Calculated properties

When a (01-12)-oriented Sc6Mg3O surface in R-3m, No. 166 (top layer 2 Mg, then Sc) is calculated with r²SCAN, the direction-averaged surface stress (tensile positive) is 0.2 N/m. When antiferroelectric lead magnesium tungstate is calculated with r²SCAN, the constant-volume specific heat (Cv, 298 K) is 0.280 J/(g K).